Simulation summary

formula	space group	system	functional	remark	result	measured
Mg2Co5P3	Cmc21	-	r2SCAN	-	nearest-neighbour Co–P distance 2.17 Å; nearest-neighbour Mg–P distance 2.47 Å; nearest-neighbour Mg–Co distance 2.61 Å	-
PdPtNi2Ge2	P4mm, no. 99	Au-for-Pd substitution, 1 in 4	r2SCAN	-	lattice parameter a 3.664 Å; length of lattice vector c 6.128 Å; mean distance between the dopant and its 13 nearest neighbours 2.872 Å; lattice volume change on a per-atom basis 1.331 %	-
Be2Sn2As3P	C2	-	r2SCAN	-	vibrational free energy at 50 K 47 meV atom⁻¹; vibrational free energy at 100 K 44 meV atom⁻¹; vibrational free energy at 200 K 29 meV atom⁻¹; vibrational free energy at 600 K -107 meV atom⁻¹; vibrational free energy at 1000 K -314 meV atom⁻¹	-
PbGa2UI8	P2/m	-	r²SCAN+U	-	magnitude of the U spin magnetic moment with spin-orbit coupling 2.01 Bohr magnetons	-
AgTeO4	P-1	-	r²SCAN shifted to the HSE06 gap	-	calculated absorption onset energy minus bandgap 0.23 eV; direct absorption edge (α = 10 μm⁻¹) 1.99 eV	-
NiCo3	Pm-3m, no. 221	-	PBEsol	-	net spin moment 1.39 Bohr magnetons per atom	-
HfGeTe4(010) [Cmc21] with an AlInP2(100) [P-4m2] [zincblende (110)] overlayer	-	-	r²SCAN+rVV10	-	work per unit area to separate the interface into two free surfaces 0.38 J/m²; shortest interatomic distance across the interface 2.94 Å; interfacial dipole shift 0.72 eV	-
KGaS2	C2/c	-	r2SCAN	-	m_e* 0.34 m0	-
TiTaNbRh	F-43m, no. 216	-	r2SCAN	-	4d orbital population per Rh atom (occupied states) 8.2; DOS-weighted average of E − E_F over occupied Rh 4d states -3.30 eV	-
an amorphous solid of 6.6% La2O3, 3.5% Nb2O5, 19.4% B2O3, 8.1% SiO2, 62.4% MgO by moles	-	-	r²SCAN+rVV10	a learned potential made the glass	harmonic heat capacity at 100 K 0.250 J/(g K); harmonic heat capacity at 150 K 0.396 J/(g K); harmonic heat capacity at 200 K 0.512 J/(g K); harmonic heat capacity at 250 K 0.602 J/(g K); harmonic heat capacity at room temperature 0.673 J/(g K); harmonic heat capacity at 400 K 0.773 J/(g K)	-
Y2HfO5	Cmcm, no. 63	-	fully quasi-harmonic phonons in HSE06 (with r²SCAN's k-mesh correction)	-	average linear thermal expansion coefficient at room temperature (HSE06, full QHA) 4.6 10⁻⁶/K	-
HfSnS4	P3m1, no. 156	+0.75% biaxial strain in the (0001) plane	r²SCAN+D3(BJ)	-	lattice parameter a 3.666 Å; length of lattice vector c 11.84 Å; calculated density 5.127 g/cm^3; mean nearest-neighbour distance 2.557 Å; minimum distance from S to its nearest neighbors 2.544 Å; maximum first-shell bond length around sulfur 2.571 Å	-
LaMn7O12	Im-3, no. 204	-	r2SCAN	-	V/N 10.4 Å^3/atom	-
KZrNO5	C2/c, no. 15	-	r2SCAN	-	lowest ω_opt(Γ) (< 0 if imaginary) -188.2 cm-1; orientationally averaged electronic relative permittivity ε_r,∞ 3.732; n_∞ (orientational average) 1.932	-
SrAs2	P21/m, no. 11	-	r²SCAN+rVV10	-	electric field gradient V_zz at Sr -1.39 ×10²¹ V/m²; EFG asymmetry parameter η at the Sr site 0.88; magnitude of the Sr quadrupole coupling constant 10.3 MHz; frequency of the uppermost Sr NQR line 1.60 MHz	-
BaAg2O2	I41/amd	-	HSE06	-	calculated bandgap 3.06 eV	-
ZrPd2	I4/mmm, no. 139	-	r2SCAN	-	ρλ figure of merit along the worst transport axis 21.8 ×10⁻¹⁶ Ω m²	-
Mo2GaC	P-6m2, no. 187	-	r2SCAN	-	basal-plane resistivity scaling figure of merit (ρ_0λ) 9.000 10⁻¹⁶ Ω m²; c-axis resistivity–mean free path product 20.00 10⁻¹⁶ Ω m²	-
amorphous Si56Al24B20 oxynitride with 49% N	-	-	r²SCAN with HSE06's shift	a learned potential made the glass	calculated band gap energy by the Tauc method 5.127 eV; RI at 633 nm 1.754	-
CmHBr2	P63/mmc, no. 194	-	r²SCAN+rVV10	-	band center ε_4p − E_VBM of occupied Br states -2.25 eV	-
a-As14Te86	-	-	r²SCAN+rVV10	a learned potential made the glass; this method failed its lab check; its conductivities tend to be low	κ_AF at 600 K 0.137 W/m-K	-
Ag3CuF6	P-1, no. 2	-	r²SCAN+U	-	formation energy per atom -1.42 eV/atom	-
Sr2AuP	R3m	-	rMS-RPBEl	-	formation energy per atom -0.86 eV/atom	-
SrCuAs(10-10) [P63/mmc] on a MgO(100) [Fm-3m] substrate	-	-	r²SCAN+rVV10 with HSE06 band edges	-	valence band offset E_v(SrCuAs) − E_v(MgO) 3.65 eV; conduction band offset E_c(SrCuAs) − E_c(MgO) -2.52 eV	-
a-AlHfOxNy (Al:Hf = 77:23, O:N = 95:5)	-	-	r²SCAN+rVV10	a learned potential made the glass	mass density (ρ) 5.130 g/cm^3; Young's modulus 164 GPa; mean number of nearest neighbours around a cation 5.02; bond length (mean) 1.907 Å; formation energy -3.24 eV/atom	-
Na3OsH7	P42/mnm	-	r2SCAN	-	highest longitudinal-optic (LO) polar mode frequency 2187 cm-1	-
LuHBr	R-3m, no. 166	-	r2SCAN	doubtful: it includes the strain energy of another functional's geometry	formation energy per atom -1.41 eV/atom	-
BaAgP3O9	P212121, no. 19	neutral O vacancy, site 4a at 0.16 0.06 0.18, O-rich	r2SCAN	-	unrelaxed formation energy E_f 4.48 eV; total moment difference (final − initial) 0.0 Bohr magnetons	-
KCaBeF5	C2/c	-	r2SCAN	-	density of states effective mass for electrons 0.63 m0; conduction band effective density of states N_c at room temperature 1.2e+19 cm⁻³; spacing of the two lowest CBs 1.93 eV; m_h* 19 m0; hole DOS mass m_dh 29 m0; VB effective density of states at room temperature 3.8e+21 cm⁻³	-
SrYAu2Ga2	P-3m1, no. 164	-	r2SCAN	-	⟨q_Bader⟩(Sr) 1.44 e; ⟨q_Bader⟩(Y) 1.74 e; ⟨q_Bader⟩(Au) -1.46 e; ⟨q_Bader⟩(Ga) -0.14 e	-
UPd2Ge2	I4/mmm, no. 139	-	PBEsol	-	D(E) averaged from about 0.4 eV below to about 0.4 eV above E_F 1.632 states/eV per atom; G_Hill 42.98 GPa; E_Hill 117.2 GPa; maximum local spin moment 2.048 Bohr magnetons; Hill-averaged Poisson ratio 0.364; longitudinal wave speed c_L in a polycrystal 4.214 km/s	ordered moment = 2 μB (ThCr2Si2 type, for U)
CsPSeS2	Immm	at 300 K	r²SCAN+rVV10	-	cubic-to-harmonic force ratio in percent at classical thermal displacements 19; percentage contribution of four-phonon processes to the scattering of heat-carrying phonons 20; percent of lattice heat conduction due to interband phonon tunneling 12	-